Computed values

* triclinic C18H11BrCl2N2O (space group P-1, No. 2): r2SCAN+rVV10 main component Vzz of the EFG tensor at O 14.6 ×10²¹ V/m², O quadrupolar asymmetry parameter ηQ 0.38, unsigned quadrupole coupling constant (QCC) of O 9.06 MHz, highest pure quadrupole resonance frequency of oxygen 2.65 MHz, main component Vzz of the EFG tensor at Br 71.2 ×10²¹ V/m², Br quadrupolar asymmetry parameter ηQ 0.06
* triclinic CsSrTiI6 (space group P1, No. 1): r2SCAN+U+rVV10 main component Vzz of the EFG tensor at Cs 4.73 ×10²¹ V/m², Cs quadrupolar asymmetry parameter ηQ 0.12, unsigned quadrupole coupling constant (QCC) of Cs 0.392 MHz, highest pure quadrupole resonance frequency of cesium 0.084 MHz, main component Vzz of the EFG tensor at Sr 1.85 ×10²¹ V/m², Sr quadrupolar asymmetry parameter ηQ 0.26
* Sr3Ca4Sn4 (space group Immm): r2SCAN main component Vzz of the EFG tensor at Ca -1.37 ×10²¹ V/m², Ca quadrupolar asymmetry parameter ηQ 0.91, unsigned quadrupole coupling constant (QCC) of Ca 1.35 MHz, highest pure quadrupole resonance frequency of calcium 0.264 MHz
* KPbMnCl5 (space group C2/c): r2SCAN+U+rVV10 main component Vzz of the EFG tensor at K 2.11 ×10²¹ V/m², K quadrupolar asymmetry parameter ηQ 0.19, unsigned quadrupole coupling constant (QCC) of K 3.07 MHz, highest pure quadrupole resonance frequency of potassium 1.54 MHz, main component Vzz of the EFG tensor at Pb -18.9 ×10²¹ V/m², Pb quadrupolar asymmetry parameter ηQ 0.20
* hexagonal Hf6CuP2 (space group P-62m, No. 189): r2SCAN main component Vzz of the EFG tensor at Cu 0.43 ×10²¹ V/m², Cu quadrupolar asymmetry parameter ηQ 0.00, unsigned quadrupole coupling constant (QCC) of Cu 2.30 MHz, highest pure quadrupole resonance frequency of copper 1.15 MHz, main component Vzz of the EFG tensor at P 0.02 ×10²¹ V/m²
* scheelite calcium tungstate: r2SCAN main component Vzz of the EFG tensor at O 2.42 ×10²¹ V/m², O quadrupolar asymmetry parameter ηQ 0.46, unsigned quadrupole coupling constant (QCC) of O 1.50 MHz, highest pure quadrupole resonance frequency of oxygen 0.432 MHz
* monoclinic Ba4FeNbO8 (space group P21/c, No. 14): r2SCAN+U main component Vzz of the EFG tensor at Fe -5.15 ×10²¹ V/m², Fe quadrupolar asymmetry parameter ηQ 0.89, main component Vzz of the EFG tensor at Nb 2.68 ×10²¹ V/m², Nb quadrupolar asymmetry parameter ηQ 0.80, unsigned quadrupole coupling constant (QCC) of Nb 20.7 MHz, highest pure quadrupole resonance frequency of niobium 3.27 MHz
* orthorhombic GdPdIn2 (space group Cmcm, No. 63): r2SCAN main component Vzz of the EFG tensor at Gd 9.26 ×10²¹ V/m², Gd quadrupolar asymmetry parameter ηQ 0.73, unsigned quadrupole coupling constant (QCC) of Gd 284 MHz, highest pure quadrupole resonance frequency of gadolinium 154 MHz, main component Vzz of the EFG tensor at Pd -3.96 ×10²¹ V/m², Pd quadrupolar asymmetry parameter ηQ 0.08
* monoclinic Y4Mg5Ni2 (space group P2/m, No. 10): r2SCAN main component Vzz of the EFG tensor at Ni 5.38 ×10²¹ V/m², Ni quadrupolar asymmetry parameter ηQ 0.07, unsigned quadrupole coupling constant (QCC) of Ni 21.1 MHz, highest pure quadrupole resonance frequency of nickel 10.5 MHz
* hexagonal Nb2RhGa3 (space group P63/mmc, No. 194): r2SCAN main component Vzz of the EFG tensor at Ga -6.02 ×10²¹ V/m², Ga quadrupolar asymmetry parameter ηQ 0.53, unsigned quadrupole coupling constant (QCC) of Ga 24.9 MHz, highest pure quadrupole resonance frequency of gallium 13.0 MHz
* tetragonal Y2NiN2 (space group I4/mmm, No. 139): r2SCAN main component Vzz of the EFG tensor at N 1.33 ×10²¹ V/m², N quadrupolar asymmetry parameter ηQ 0.00, unsigned quadrupole coupling constant (QCC) of N 0.659 MHz, highest pure quadrupole resonance frequency of nitrogen 0.494 MHz
* triclinic HgBe2In2Cl6 (space group P-1, No. 2): r2SCAN+rVV10 main component Vzz of the EFG tensor at Be 0.25 ×10²¹ V/m², Be quadrupolar asymmetry parameter ηQ 0.70, unsigned quadrupole coupling constant (QCC) of Be 0.318 MHz, highest pure quadrupole resonance frequency of beryllium 0.172 MHz, In quadrupolar asymmetry parameter ηQ 0.99
* monoclinic PbGa2Cl6 (space group C2/c, No. 15): r2SCAN+rVV10 main component Vzz of the EFG tensor at Pb -11.9 ×10²¹ V/m², Pb quadrupolar asymmetry parameter ηQ 0.87, main component Vzz of the EFG tensor at Ga -12.1 ×10²¹ V/m², Ga quadrupolar asymmetry parameter ηQ 0.40, unsigned quadrupole coupling constant (QCC) of Ga 49.9 MHz, highest pure quadrupole resonance frequency of gallium 25.6 MHz
* orthorhombic YGe3 (space group Cmcm, No. 63): r2SCAN main component Vzz of the EFG tensor at Y -2.55 ×10²¹ V/m², Y quadrupolar asymmetry parameter ηQ 0.09
* monoclinic ordered Ba0.5Sr1.5Ni (space group C2/m, No. 12): r2SCAN+rVV10 main component Vzz of the EFG tensor at Ba -6.45 ×10²¹ V/m², Ba quadrupolar asymmetry parameter ηQ 0.44, unsigned quadrupole coupling constant (QCC) of Ba 36.8 MHz, highest pure quadrupole resonance frequency of barium 19.0 MHz
* Hf2FeAl3 (space group P63/mmc): r2SCAN main component Vzz of the EFG tensor at Al -1.58 ×10²¹ V/m², Al quadrupolar asymmetry parameter ηQ 0.14, unsigned quadrupole coupling constant (QCC) of Al 5.61 MHz, highest pure quadrupole resonance frequency of aluminum 1.68 MHz